Computed values

We ran r²SCAN on Pb3PoO4Br2 (space group Amm2) and found that its m*_DOS (electrons) is 0.42 m_e, its Nc at room temperature is 6.9e+18 cm^-3, its splitting between the lowest and second-lowest conduction bands is 0.77 eV, its effective hole mass is 1.3 m_e, its effective hole mass for density of states calculations is 3.0 m_e and its valence-band effective DOS at room temperature is 1.3e+20 cm^-3. When La8CoPd2 (space group C2/m) is calculated with r²SCAN, the heat of formation is -0.30 eV atom⁻¹. We ran r²SCAN on distrontium cerium oxide (space group Pbam) and found that its κL along a at room temperature (BTE, r2SCAN) is 5.47 W/(m·K), its lattice contribution to the thermal conductivity along b at room temperature (Boltzmann transport, r2SCAN meta-GGA) is 5.26 W/(m·K), its c-axis κ_lat at room temperature from first-principles Boltzmann transport (r²SCAN) is 8.08 W/(m·K), its phonon mean-free-path at a normalised accumulated thermal conductivity of 0.5 at room temperature (Peierls–Boltzmann equation, r²SCAN) is 34.9 nm, its average LTC at room temperature excluding isotope scattering, from r2SCAN Boltzmann transport calculations is 6.29 W/(m·K) and its relative weight of four-phonon processes in the scattering of heat-conducting phonons at room temperature (r2SCAN Boltzmann transport) is 6.0 %. We ran r²SCAN on dirhodium trisulfate (space group R-3) and found that its heat of formation is -1.20 eV atom⁻¹. When Ca3As2P (space group P-62m) (-1.5% uniaxial deformation along [0001]) is calculated with SevenNet-0 (machine-learned potential), the wavenumber of the lowest-lying optical phonon at the Brillouin zone centre (negative if imaginary) is 70.19 cm-1. We ran r²SCAN on Mn3ZnN (space group P21/m) and found that its maximum spin moment within an atomic sphere is 3.31 μ_B and its stabilization energy of the best altermagnetic state over the best competing magnetic state is -50 meV per magnetic atom. When Mn3ZnN (phase not stated) is measured, the ordered moment is 1.03 μB (for Mn, Mn_II site (one-third of Mn), low-temperature phase below 140 K, neutron diffraction). We ran derived from the RPA on the volume (on r2SCAN's orbitals) on BaCoSi2 (space group Pmmn) and found that its ρ_RPA is 5.16 g/cm3. We ran r²SCAN on Zr2Fe2Co15 (space group R-3m) and found that its μ_Zr is -0.49 μ_B and its μ_Fe is 2.91 μ_B. We ran r2SCAN + SOC on Hg4TeSeS2 (space group I-42m) (remark: The undoped crystal's own electrons and holes change the coefficient by 10 μV/K or more up to 10¹⁹ per cm³ at 300 K, up to 10²⁰ at 600 K and up to 10²⁰ at 900 K, and the second set's often at heavier doping and lower temperature too. Those values, of which some even have their sign reversed, hang on the gap, and on giving electrons and holes the same relaxation time. r2SCAN usually makes a gap too narrow) and found that its Seebeck coefficient at zero doping and T = 300 K is -60 μV K⁻¹, its Seebeck coefficient at zero doping and T = 600 K is -49 μV K⁻¹ and its Seebeck coefficient at zero doping and T = 900 K is -39 μV K⁻¹. When SrPt2As2 (space group P21/c) is calculated with HSE06, the heat of formation is -0.90 eV atom⁻¹. We ran HSE06 on Al_Si in sodium monosilicide (space group C2/c) (8f site at (0.1, 0.46, 0.86)) (remark: further charges may be stable) and found that its charge-state transition level (1+/0) referenced to the VBM is 0.24 eV, its charge-state transition level (1+/0) under the CBM is 1.44 eV, its charge-state transition level (0/1−) referenced to the VBM is 0.64 eV and its charge-state transition level (0/1−) under the CBM is 1.04 eV. We ran HSE06 + SOC on Rh2TeO6 (space group P42/mnm) and found that its intrinsic thermopower at 900 K with a scattering rate proportional to the density of states is -871 μV K⁻¹. When NiCoO2 (space group Pnnm) is calculated with r2SCAN+U, the volume per atom is 9.5 A^3/atom. When manganese disulphide (space group I-42d) is calculated with r2SCAN+rVV10, the magnetic moment per atom is 1.00 Bohr magnetons per atom. When Sc2CoCu (space group P4/mmm) is calculated with r²SCAN, the K0 is 94 GPa. When SrYAuTe2S (space group Cmcm) is calculated with r2SCAN+rVV10, the hole effective mass along [100] is 0.20 m_e, the hole effective mass along [010] is 0.50 m_e and the hole effective mass along the c axis is 1.9 m_e. We ran r²SCAN on KHIBr (space group P63mc) and found that its effective mass of electrons is 0.43 m_e. We ran r2SCAN+U on FrLiMoO4 (space group F-43m) and found that its volume per atom is 21.5 A^3/atom. We ran r²SCAN on BaMg5Pd2 (space group Immm) and found that its plasma energy ħω_p is 4.83 eV, its rms electron group velocity at EF is 6.29 ×10⁵ m/s, its bulk resistivity × electron mean free path is 14.6 ×10⁻¹⁶ Ω m², its minimum plasma energy ħω_p is 4.49 eV, its highest plasma frequency ωp in any direction is 5.31 eV and its product of bulk resistivity and mean free path (ρ0λ) along the optimal axis is 12.1 ×10⁻¹⁶ Ω m². We ran HSE06 + SOC on electrons as charge carriers in Sr2WO5 (space group C2/c) and found that its thermopower S with 1e+18 carriers/cm³ at room temperature is -502 μV K⁻¹, its thermopower S with 1e+19 carriers/cm³ at room temperature is -307 μV K⁻¹, its thermopower S with 1e+20 carriers/cm³ at room temperature is -135 μV K⁻¹ and its thermopower S with 1e+21 carriers/cm³ at room temperature is -70 μV K⁻¹. When Zr3TiTe4 (space group Pmn21) is calculated with r²SCAN, the partial DOS of Zr 4d states at EF per eV and Zr atom is 0.50, the partial DOS of Ti 3d states at EF per eV and Ti atom is 0.56, the partial DOS of Te 5s states at EF per eV and Te atom is 0.005 and the partial DOS of Te 5p states at EF per eV and Te atom is 0.046. We ran r²SCAN on CaMgSc4In6 (space group C2/m) and found that its avg. distance from Mg to its 12 NNs is 3.199 angstrom and its avg. distance from Ca to its 12 NNs is 3.229 angstrom. When ZnHfTa2O8 (space group P2) is calculated with HSE06, the computed band-gap energy is 5.49 eV. When a-Ge17S83 (at.%) is calculated with r2SCAN+rVV10 (remark: a learned potential made the glass; this method failed its lab check; its conductivities tend to be low), the AF thermal conductivity at 100 K is 0.137 W/(m·K), the AF thermal conductivity at 150 K is 0.149 W/(m·K), the AF thermal conductivity at 200 K is 0.156 W/(m·K), the AF thermal conductivity at 250 K is 0.159 W/(m·K), the AF thermal conductivity at 400 K is 0.164 W/(m·K) and the AF thermal conductivity at 500 K is 0.165 W/(m·K). When BaPdGaGe2 (space group I-4m2) is calculated with r²SCAN, the imaginary part of the interband dielectric function at 0.5 eV is 27, the imaginary part of the interband dielectric function at 0.75 eV is 56, the imaginary part of the interband dielectric function at 1 eV is 26, the imaginary part of the interband dielectric function at 1.25 eV is 27, the imaginary part of the interband dielectric function at 1.5 eV is 26 and the imaginary part of the interband dielectric function at 2 eV is 20. We ran HSE06 + SOC on electrons as charge carriers in Sn2GeF6 (space group P-1) and found that its highest power factor normalised by the relaxation time at room temperature is 6.8 ×10¹⁰ W/(m K² s), its highest power factor normalised by the relaxation time at 600 K is 19 ×10¹⁰ W/(m K² s) and its highest power factor normalised by the relaxation time at 900 K is 26 ×10¹⁰ W/(m K² s). We ran r2SCAN+rVV10 on the (210) surface of Mg3CdTe4 (space group P-43m) (ending in Cd (out of MgCd) over half a plane of Te, half a plane of Mg and 2 Te, from the bulk band edges) and found that its surface electron affinity is 3.36 eV. When CaCuF4 (space group I4/mcm) (calculated at 600 K) is calculated with r²SCAN, the phonon frequency at which cumulative κ_lat reaches 50% of the total is 61 cm-1 and the phonon frequency at which cumulative κ_lat reaches 90% of the total is 233 cm-1. When GaSe/CdPSe3 bilayer is calculated with r2SCAN+rVV10 with HSE06 band edges (remark: this method failed a lab check: barrier for holes), the band offset VBM(CdPSe3) − VBM(GaSe) is 0.116 eV. We ran r²SCAN on RbGaH3 (space group Imm2) and found that its E_hull is 33 meV atom⁻¹, its E_coh is 2.37 eV atom⁻¹ and its density is 2.66 g/cm3. When V_Ag in Ag2BeSnSe4 (space group I-42m) (at the defect's most favorable μ limit) is calculated with r2SCAN+rVV10 with HSE06 band edges, the defect formation energy ΔHD,q (q = 0, EF = EV) is 0.59 eV and the defect formation energy ΔHD,q (q = -1, EF = EV) is 0.64 eV. When Mg on In's site in YInF6 (space group Fm-3m) (in the growth that favours it most) is calculated with r2SCAN with HSE06 band edges (remark: further charges may be stable), the defect formation energy ΔHD,q (q = -1, EF = EV) is 4.18 eV.